Simulation summary

r2SCAN meta-GGA gives SmTaO4 (C2/c) an energy separation between the two highest valence bands of 0.17 eV.
r2SCAN+rVV10 predicts that C12H12BiBr3N2 (P-1) has an energy separation between the two highest valence bands of 0.08 eV.
r2SCAN+rVV10 gives C17H13BF2N2O (P-1) an energy separation between the two highest valence bands of 0.09 eV.
r2SCAN meta-GGA predicts that LiCuGa2Se4 (I-42m) has an energy separation between the two highest valence bands of 0.00 eV.
r2SCAN+rVV10 gives K2SeBr4 (I4/mmm) an energy separation between the two highest valence bands of 0.77 eV.
r2SCAN meta-GGA gives Rh2O3 (R-3c) an energy separation between the two highest valence bands of 0.34 eV.
r2SCAN meta-GGA gives LiGaS2 (Pna21) an energy separation between the two highest valence bands of 0.02 eV.
r2SCAN+rVV10 predicts that K3La3HfS8 (R-3m) has an energy separation between the two highest valence bands of 0.00 eV.